Within r2SCAN, a neutral Y vacancy in hexagonal YGaO3 (P63cm) (site 4b at 1/3 2/3 0.04, Y-rich) is found to have a defect formation energy of 14.4 eV.
Within r2SCAN, monoclinic ZnTeO4 (C2/c) is found to have a mean net atomic charge of Zn from Bader analysis of 1.41 e, a mean net atomic charge of Te from Bader analysis of 3.40 e and a mean net atomic charge of O from Bader analysis of -1.20 e.
C on O's site next to Sn on Hf's site in monoclinic HfO2 (P21/c) was studied in HSE06, where its (4+/2+) charge transition level above the VBM equals 2.47 eV, its (4+/2+) charge transition level below the CBM equals 3.21 eV, its (2+/2-) charge transition level above the VBM equals 3.01 eV and its (2+/2-) charge transition level below the CBM equals 2.67 eV.
Within r²SCAN+rVV10, triclinic C8H10FeN4O6S2 (P-1) is found to have a 11 component of the elastic stiffness tensor in Voigt notation of 64.5 GPa, a 12 component of the elastic stiffness tensor in Voigt notation of 33.2 GPa, a 13 component of the elastic stiffness tensor in Voigt notation of 21.1 GPa, a 22 component of the elastic stiffness tensor in Voigt notation of 41.4 GPa, a 23 component of the elastic stiffness tensor in Voigt notation of 29.2 GPa and a 33 component of the elastic stiffness tensor in Voigt notation of 59.9 GPa.
P-type carriers in monoclinic Sc2Ti2O7 (C2/m) was studied in HSE06+SOC, where its thermopower at 300 K for a doping level of 1e+18 cm⁻³ equals 693 μV K⁻¹, its thermopower at 300 K for a doping level of 1e+19 cm⁻³ equals 495 μV K⁻¹, its thermopower at 300 K for a doping level of 1e+20 cm⁻³ equals 301 μV K⁻¹ and its thermopower at 300 K for a doping level of 1e+21 cm⁻³ equals 131 μV K⁻¹.
Within optB86b-vdW, orthorhombic Be2Si2P3As (Fmm2) (P1 order with 67% unlike pairs) (remark: doubtful: it includes the strain energy of another functional's geometry) is found to have a ΔE vs. C2 order of 6.782 meV per atom.
Within r2SCAN, monoclinic Ca6Si2O (P21/c) is found to have a zz component of the Si electric-field-gradient tensor in its principal axis system of 1.58 ×10²¹ V/m², a ηQ(Si) of 0.75, a zz component of the O electric-field-gradient tensor in its principal axis system of -0.46 ×10²¹ V/m², a ηQ(O) of 0.80, an absolute value of eQV_zz/h at the oxygen nucleus of 0.283 MHz and a highest ν_NQR(O) of 0.077 MHz.
Within r²SCAN and HSE06, hexagonal La3AlVS7 (P63) is found to have a frequency of the strongest IR mode of 247 cm-1, a band strength A of the most intense IR absorption of 1312 km/mol, a total integrated IR intensity of 5552 km/mol and a maximum polar LO phonon wavenumber of 490 cm-1.
Within r²SCAN+rVV10 with HSE06 band edges, SnF4(001) [I4/mmm]/SiGe(110) [F-43m] is found to have a valence band lineup (SnF4 measured from SiGe) of -5.07 eV and a conduction band lineup (SnF4 measured from SiGe) of -0.537 eV.
monoclinic K3Co2O4 (C2/c) was studied in r²SCAN+U, where its minimum Co–O interatomic distance equals 1.82 Å and its minimum K–O interatomic distance equals 2.60 Å.
Within r2SCAN, tetragonal Ba2PdAu (P4/mmm) is found to have a formation enthalpy of -0.7 eV per atom.
Within r2SCAN, tetragonal AgSe3 (I4/mmm) is found to have a real part ε1 of the complex permittivity for 633 nm light of -9.8 and an imaginary part of the dielectric constant at a wavelength of 633 nm of 28.
Within r2SCAN, orthorhombic Y2PtCuAl4 (Amm2) is found to have a width of the hyperbolic region of 0.00 eV and an average imaginary part of the interband relative permittivity (800–2500 nm) of 24.
Cs substituting for Ba in Ba2Nb5O9 (P4/mmm) (1 in 4) was studied in mBEEF, where its DOS near EF (about ±0.4 eV) equals 0.181 states/eV per atom.
Within SevenNet-0+D3(BJ) (machine-learned potential), monoclinic Ca2GaSbO6 (C2/m) is found to have a formation enthalpy of -2.4 eV per atom.
trigonal TlSb3F18 (P-3) was studied in r²SCAN+rVV10, where its Tl root mean square displacement (1D RMSD) at 298 K equals 0.113 Å, its Sb root mean square displacement (1D RMSD) at 298 K equals 0.122 Å and its F root mean square displacement (1D RMSD) at 298 K equals 0.160 Å.